First-principles data

BaCaZnAs2 (space group Cmc21) by r2SCAN and r2SCAN+rVV10 => largest Pockels coefficient 2.76 pm/V, largest n3r 80.6 pm/V, largest n3r over the permittivity along the field 4.50 pm/V